Mg2Pd3Ag in #123 / DFT (r2SCAN) / mean Bader charge (Mg): 1.58 e / mean Bader charge (Pd): -1.07 e / mean Bader charge (Ag): 0.05 e
RhF4 in #14 / r2SCAN+rVV10 / energy above hull: 40 meV/atom / cohesive energy: 3.50 eV/atom / density: 4.95 g/cm³
CaMnPdAs2 in #119 / DFT (r2SCAN) / quadrupole coupling size (Mn): 4.89 MHz / highest NQR line (Mn): 1.47 MHz / field gradient Vzz (As): 14.2 ×10²¹ V/m² / field gradient's asymmetry (As): 0.63 / quadrupole coupling size (As): 107 MHz / highest NQR line (As): 56.8 MHz
Ba2RhZn in #194 / r2SCAN+rVV10 / bulk modulus: 21 GPa
NiSbF5 in P-1 / r2SCAN+U (remark: without LO-TO splitting) / highest zone-center phonon frequency: 533 cm⁻¹
Ba2ZrRuO6 in #225 / DFT (r2SCAN) / magnetisation: 0.17 T / spin polarisation at Fermi level: -100 %
Ca4Te2SeS in #10, electron carriers / r2SCAN + spin-orbit coupling / Seebeck coefficient at 600 K (doping 1e+18 per cm³): -585 μV/K / Seebeck coefficient at 600 K (doping 1e+19 per cm³): -388 μV/K / Seebeck coefficient at 600 K (doping 1e+20 per cm³): -199 μV/K / Seebeck coefficient at 600 K (doping 1e+21 per cm³): -62 μV/K
Sr3CoRuO6 in #15 / r2SCAN+U and HSE06 / strongest infrared line: 538 cm-1 / strongest infrared line's intensity: 1194 km/mol / total infrared intensity: 7401 km/mol / highest polar longitudinal frequency: 667 cm-1